Calculated properties

compound; space group; theory; result
orthorhombic Sc3As2; Pnma; DFT (r2SCAN); "ε″ (interband, 3 eV) 12; ε″ (interband, 5 eV) 9.3"
orthorhombic RhTaB3; Cmcm; DFT (r2SCAN); "ε″ (interband, 3 eV) 18; ε″ (interband, 5 eV) 9.1"
Ba2In4Ga3Bi; P-4m2; DFT (r2SCAN); "ε″ (interband, 0.5 eV) 44; ε″ (interband, 0.75 eV) 48; ε″ (interband, 1 eV) 30; ε″ (interband, 1.25 eV) 27; ε″ (interband, 1.5 eV) 30; ε″ (interband, 2 eV) 24"
tetragonal Ga2MgSc2; P4/mbm; DFT (r2SCAN); "ε″ (interband, 0.5 eV) 75; ε″ (interband, 0.75 eV) 45; ε″ (interband, 1 eV) 21; ε″ (interband, 1.25 eV) 21; ε″ (interband, 1.5 eV) 21; ε″ (interband, 2 eV) 16"
tetragonal AgCsCl3; I4/mmm; r2SCAN+rVV10; "ε″ (interband, 0.5 eV) 35; ε″ (interband, 0.75 eV) 16; ε″ (interband, 1 eV) 8.1; ε″ (interband, 1.25 eV) 3.3; ε″ (interband, 1.5 eV) 2.6; ε″ (interband, 2 eV) 1.3"
LaSnSe; I4/mmm; r2SCAN+rVV10; "ε″ (interband, 0.5 eV) 5.2; ε″ (interband, 0.75 eV) 7.4; ε″ (interband, 1 eV) 6.3; ε″ (interband, 1.25 eV) 14; ε″ (interband, 1.5 eV) 5.3; ε″ (interband, 2 eV) 4.2"
NiAs-type TiSb; P63/mmc; DFT (r2SCAN); "ε″ (interband, 0.5 eV) 43; ε″ (interband, 0.75 eV) 26; ε″ (interband, 1 eV) 20; ε″ (interband, 1.25 eV) 18; ε″ (interband, 1.5 eV) 15; ε″ (interband, 2 eV) 18"
tetragonal AlZn3Ba2Ge4; P-4m2; DFT (r2SCAN); "ε″ (interband, 3 eV) 21; ε″ (interband, 5 eV) 6.9"
monoclinic TaZrS4; P2/m; r2SCAN+rVV10; "ε″ (interband, 3 eV) 5.6; ε″ (interband, 5 eV) 5.2"
tetragonal Al5PtZr; P4/mmm; DFT (r2SCAN); "ε″ (interband, 3 eV) 15; ε″ (interband, 5 eV) 11"
monoclinic AuRu2La6; C2/m; DFT (r2SCAN); "ε″ (interband, 0.5 eV) 88; ε″ (interband, 0.75 eV) 56; ε″ (interband, 1 eV) 37; ε″ (interband, 1.25 eV) 28; ε″ (interband, 1.5 eV) 23; ε″ (interband, 2 eV) 21"
Pt5TlAs; P4/mmm; DFT (r2SCAN); "ε″ (interband, 0.5 eV) 12; ε″ (interband, 0.75 eV) 25; ε″ (interband, 1 eV) 51; ε″ (interband, 1.25 eV) 54; ε″ (interband, 1.5 eV) 39; ε″ (interband, 2 eV) 34"